{"formula": "rhombohedral HfV2O5", "sg": "R-3m", "xc": "r2SCAN+U", "total magnetic moment [μB per formula unit]": 0.00}
{"formula": "tetragonal YCu4P2", "sg": "P4_2/mnm", "xc": "DFT (r2SCAN)", "magnetic moment [μB/formula unit]": 0.00}
{"formula": "Mn2CoAl2B2", "sg": "Cmmm", "xc": "DFT (LDA)", "remark": "other calculations of this phase find no net moment", "net moment [μB/formula unit]": 0.97}
{"formula": "CaTe", "sg": "P63/mmc", "xc": "DFT (r2SCAN)", "total magnetic moment [μB per formula unit]": 0.00}
{"formula": "TaO2Cl2", "sg": "Cccm", "xc": "r2SCAN+rVV10", "total spin moment per formula unit [μB]": 0.00}
{"formula": "trigonal Pd2Ga2Al", "sg": "P-3m1", "xc": "DFT (r2SCAN)", "magnetic moment [μB/formula unit]": 0.00}
{"formula": "U5CN3", "sg": "R3m", "xc": "DFT (r2SCAN)", "remark": "the magnetic order is undecided", "total spin moment per formula unit [μB]": 0.00}
{"formula": "monoclinic Ba6BiP3", "sg": "P2_1/m", "xc": "r2SCAN+rVV10", "magnetic moment [μB per formula unit]": 0.00}
{"formula": "monoclinic Li4Sr3Ge2N6", "sg": "Cm", "xc": "DFT (r2SCAN)", "magnetic moment per formula unit [μB]": 0.00}
{"formula": "monoclinic V5W5Cr2", "sg": "C2/m", "xc": "DFT (r2SCAN)", "net magnetic moment per formula unit [μB]": 0.00}
{"formula": "Ni3C", "sg": "R-3c", "xc": "DFT-PBE", "magnetic moment [μB/formula unit]": 0.00}
{"formula": "rhombohedral MnAl15Sb12As4", "sg": "R3m", "xc": "r2SCAN+rVV10", "magnetic moment [μB per formula unit]": 4.01}